First-principles data

DFT (r2SCAN) predicts that the Mössbauer signal from 193Ir nuclei in Zr2Ir3Pt3 (#47) has a mean isomer shift against Ir metal of 0.20 mm/s.